DFT results

When MoCo5 (space group Cmmm) is calculated with LDA (remark: another spin order may be lower), the total magnetic moment is 2.90 μB/formula unit.